compound & space group & theory & n-type DOS effective mass [m₀] & effective density of states in the conduction band at room temperature [cm⁻³] & energy difference from the first conduction band to the next with the same spin [eV] & energy of the opposite-spin conduction band minimum above the CBM [eV] & valence band DOS mass [m₀] & N$_V$ (300 K) [cm⁻³] \\
\hline
Cs$_2$CePmS$_4$ & P2/m & r2SCAN+rVV10 & 0.74 & 1.6e+19 & 0.01 & 0.05 & 14 & 1.2e+21 \\